r2SCAN run on tetragonal intermetallic Ti4MnCu3Cd2 (P4mm) finished: unit cell volume (Z = 1) = 152.1 Å³, volume per atom = 15.21 Å³
PET-OMat-S (machine-learned potential) run on rhombohedral intermetallic CoAg3Al3 (R3m) finished: unit cell volume (hexagonal axes, Z = 3) = 334.5 Å³
r2SCAN+rVV10 run on trigonal Sr3Se2S (P-3m1) finished: unit cell volume (6 atoms) = 175.8 Å³
r2SCAN+D3(BJ) run on orthorhombic scandium aluminum nitride (Sc2AlN3) (Immm) finished: unit cell volume (Z = 2) = 123.6 Å³
PET-OMAD-S (machine-learned potential) run on Mg3NSb (Pm-3m) finished: unit cell volume = 81.60 Å³, number of atoms in the cell = 5
r2SCAN run on trigonal cobalt nickel arsenide (CoNiAs2) (P-3m1) finished: unit cell volume = 55.03 Å³, number of formula units Z = 1, volume per atom = 13.76 Å³
r2SCAN run on monoclinic Nb2Ga2GeSi (Pm) finished: unit cell volume = 380.2 Å³, number of atoms in the cell = 24
PBE run on orthorhombic vanadium tantalum niobium oxide (V2TaNbO8) (Imm2) finished: unit cell volume = 268.5 Å³, number of atoms in the cell = 24